Task: estimate the r2SCAN+U result for MnPtPuO6 (C2/c).
Answer: m(Mn) 3.44 μB and m(Pu) 2.86 μB

Task: estimate the r²SCAN result for Sc2Fe5AlB2 (No. 127).
Answer: m(Sc) -0.38 μB, m(Al) -0.08 μB and m(B) -0.17 μB

Task: estimate the r2SCAN+U result for NiPdPuO6 (No. 163).
Answer: m(Ni) 1.68 μB, m(Pd) 0.03 μB, m(Pu) 2.26 μB and m(O) -0.07 μB